| Formula | Space group | Case | Functional | Remark | Seebeck coefficient α for a doping density of 1e+18/cm³ at 300 K [μV K⁻¹] | Seebeck coefficient α for a doping density of 1e+19/cm³ at 300 K [μV K⁻¹] | Seebeck coefficient α for a doping density of 1e+20/cm³ at 300 K [μV K⁻¹] | Seebeck coefficient α for a doping density of 1e+21/cm³ at 300 K [μV K⁻¹] |
|---|---|---|---|---|---|---|---|---|
| Ba4BiInO8 | Cmmm | electrons | HSE06 + spin-orbit coupling | - | -409 | -218 | -72 | -25 |
| C4H5ON2I | P-1 | p-type transport | r²SCAN + spin-orbit coupling | - | 646 | 448 | 253 | 81 |
| K2AgNbS4 | Fddd | electron transport | HSE06 + spin-orbit coupling | - | -690 | -492 | -296 | -110 |
| V2Mo2O11 | R-3m | electron transport | r²SCAN + spin-orbit coupling | The undoped crystal's own electrons and holes change the coefficient by 10 μV/K or more up to 10¹⁹ per cm³ at 900 K, and the second set's often at heavier doping and lower temperature too. Those values hang on the gap, and on giving electrons and holes the same relaxation time. r2SCAN usually makes a gap too narrow. HSE06 gives these bands a gap of 1.74 eV | -527 | -334 | -164 | -84 |
| CuScSeS | C2/m | p-type transport | HSE06 + spin-orbit coupling | - | 394 | 207 | 83 | 53 |
| GeSb2Se4 | R-3m | p-type transport | r²SCAN + spin-orbit coupling | The undoped crystal's own electrons and holes change the coefficient by 10 μV/K or more up to 10¹⁹ per cm³ at 600 K and up to 10¹⁹ at 900 K, and the second set's often at heavier doping and lower temperature too. Those values hang on the gap, and on giving electrons and holes the same relaxation time. r2SCAN usually makes a gap too narrow. HSE06 gives these bands a gap of 0.30 eV | 286 | 141 | 117 | 41 |
| RhAsP | P21/c | electron transport | HSE06 + spin-orbit coupling | - | -706 | -508 | -311 | -128 |
| BiIn2Te4 | P4/nnc | electron transport | HSE06 + spin-orbit coupling | - | -655 | -456 | -256 | -58 |
| Ba3Al4O9 | P-1 | p-type transport | HSE06 + spin-orbit coupling | The holes are so heavy that they may hop rather than move in bands, which the calculation assumes | 706 | 508 | 309 | 108 |
| Ca2MoO5 | C2 | holes | r²SCAN + spin-orbit coupling | - | 690 | 492 | 297 | 126 |
| lithium fluorosulfate (LiSO3F) | C2/m | p-type transport | HSE06 + spin-orbit coupling | The holes are so heavy that they may hop rather than move in bands, which the calculation assumes | 733 | 534 | 337 | 149 |
| KNaS2O7 | P-1 | p-type transport | HSE06 + spin-orbit coupling | The holes are so heavy that they may hop rather than move in bands, which the calculation assumes | 790 | 592 | 394 | 200 |